Simulation summary

| formula | space group | method | result |
|---|---|---|---|
| BaO<sub>6</sub>SrZr<sub>2</sub> | Amm2 | DFT (PBEsol) | unit cell volume 287.8 Å³; number of formula units Z 2 |
| AgGaPdZn | F-43m | DFT (PBEsol) | cell volume (16 atoms) 235.4 Å³ |
| Br<sub>3</sub>Cs<sub>3</sub>Mo<sub>5</sub>S<sub>10</sub> | Pmn2<sub>1</sub> | r2SCAN+rVV10 | volume of the conventional unit cell 1150 Å³; number of formula units Z 2 |
| In<sub>2</sub>NiO<sub>6</sub>Sn | P-6m2 | DFT (PBEsol) | cell volume V 123.4 Å³; number of atoms in the cell 10; volume per atom 12.34 Å³ |
| LaPtIn | P-62m | r2SCAN+rVV10 | unit cell volume (Z = 3) 212.8 Å³ |
| BrLiO<sub>2</sub>Po | P2<sub>1</sub>/m | DFT (PBEsol) | volume of the conventional unit cell 185.3 Å³; number of formula units Z 2; volume per atom 18.53 Å³ |
| Ba<sub>3</sub>Mo<sub>3</sub>O<sub>20</sub>Re<sub>2</sub>Tl<sub>2</sub> | I4<sub>1</sub>/a | r2SCAN meta-GGA | cell volume 2071 Å³; number of atoms in the cell 120 |
| Ge<sub>2</sub>Ti<sub>5</sub>Zn | I4/mmm | r2SCAN meta-GGA | cell volume (Z = 2) 253.7 Å³; volume per atom 15.86 Å³ |